Cs2CuIrI6 in Fm-3m was studied in DFT (PBEsol), where its conventional cell volume (40 atoms) equals 1350 Å³.
Cd4Hg2S3Se3 in P3m1 was studied in DFT (PBEsol), where its conventional cell volume equals 319.5 Å³ and its number of formula units Z equals 1.
Within DFT-LDA, ordered CdS0.25Te0.75 in P3m1 is found to have a conventional cell volume of 249.2 Å³ and a number of atoms in the cell of 8.
SrSnPCl in R3m was studied in DFT (PBEsol), where its conventional cell volume (hexagonal axes, 12 atoms) equals 344.6 Å³.
Ge4TeSe3 in R3m was studied in r2SCAN+rVV10, where its conventional cell volume (hexagonal axes) equals 586.6 Å³ and its number of formula units Z equals 3.
thallium hexafluoroarsenate in R-3 was studied in DFT (PBEsol) (remark: doubtful: two programs disagree under PBEsol), where its conventional cell volume (hexagonal axes) equals 376.6 Å³ and its number of atoms in the cell equals 24.
Within LDA+U, CsZnInBr2Cl4 in C2 is found to have a conventional cell volume (Z = 2) of 541.0 Å³.
V8Zn in I4/mmm was studied in PET-OMat-S (machine-learned potential), where its conventional cell volume equals 244.9 Å³ and its number of atoms in the cell equals 18.
Within DFT (PBE), zirconium disilicide in Fddd is found to have a conventional cell volume (Z = 8) of 399.7 Å³ and a volume per atom of 16.65 Å³.
Zn3Se2Te in I-4m2 was studied in DFT (PBEsol), where its conventional cell volume equals 289.6 Å³ and its number of formula units Z equals 2.
Within MACE-MPA-0+D3(BJ) (machine-learned potential), In3GaO6 in R3 is found to have a conventional cell volume (hexagonal axes, 30 atoms) of 363.4 Å³.
phosphorus pentaselenide in P21/c was studied in DFT-LDA, where its conventional cell volume equals 653.2 Å³ and its number of formula units Z equals 4.